Computed values

| Compound | Method | Remark | Result |
|---|---|---|---|
| Pnnm iron diarsenide (010) covered by P6<sub>3</sub>/m Nb<sub>3</sub>Te<sub>4</sub>(10-10) | r2SCAN+rVV10 | this method failed a lab check: work of separation | interfacial work of separation 1.02 J/m^2 |
| I4<sub>1</sub>/a barium tungstate (001) covered by Fm-3m scandium antimonide (100) | r2SCAN+rVV10 | this method failed a lab check: work of separation | interfacial work of separation 0.993 J/m^2 |
| P4<sub>2</sub>/mnm titanium dioxide (110) covered by Pm-3m barium stannate (110), fit 2 | r2SCAN+rVV10 | - | interfacial work of separation 0.949 J/m^2; shortest interfacial contact distance 1.83 Å; interface dipole barrier -1.60 eV |
| calcium oxide (110) with a platinum(001) overlayer | r2SCAN+rVV10 | this method failed a lab check: a work of adhesion's change between two substrates | interfacial work of separation 2.12 J/m^2; W<sub>adh</sub> (upper limit 2 × metal surface energy) 2.12 J/m^2; equilibrium contact angle 99 ° |
| Fm-3m sodium iodide (100) covered by F-43m yttrium platinum antimonide (110) | r2SCAN+rVV10 | - | interfacial work of separation 0.521 J/m^2; shortest interfacial contact distance 3.01 Å; interface dipole barrier 1.24 eV |
| molybdenum mononitride (10−10) with a tungsten(110) overlayer | r2SCAN+rVV10 | - | interfacial work of separation 4.14 J/m^2; W<sub>adh</sub> (upper limit 2 × metal surface energy) 4.14 J/m^2; equilibrium contact angle 86.6 °; interfacial separation 1.58 Å |
| P6<sub>3</sub>/mmc titanium(0001) covered by Pm-3m MgAu(110), fit 4 | r2SCAN+rVV10 | - | interfacial work of separation 3.01 J/m^2; shortest interfacial contact distance 2.65 Å; contact potential difference V<sub>CPD</sub> -0.443 eV |
| P4<sub>2</sub>/mnm magnesium fluoride (110) covered by F-43m boron phosphide (110) | r2SCAN+rVV10 | - | interfacial work of separation 0.20 J/m^2; shortest interfacial contact distance 1.58 Å; interface dipole barrier 0.83 eV |
| R-3m thallium bismuth telluride (10-14) covered by Fm-3m aluminum(110) | r2SCAN+rVV10 | this method failed a lab check: work of separation | interfacial work of separation 0.836 J/m^2 |
| C2/m manganese phosphorus trisulfide (001) covered by I4<sub>1</sub>/amd Mg<sub>2</sub>NF(100) | r2SCAN+rVV10 | - | interfacial work of separation 0.29 J/m^2; shortest interfacial contact distance 3.06 Å; interface dipole barrier -0.08 eV |
| R-3m Bi<sub>2</sub>GeTe<sub>4</sub>(0001) covered by F-43m zinc telluride (111)B | r2SCAN+rVV10 | - | interfacial work of separation 0.34 J/m^2; shortest interfacial contact distance 2.71 Å |
| I4/mmm bismuth oxyselenide (101) covered by P6<sub>3</sub>mc zinc sulfide (10-10) [4H polytype] | r2SCAN+rVV10 | - | interfacial work of separation 0.62 J/m^2; shortest interfacial contact distance 2.42 Å; interface dipole barrier 0.99 eV |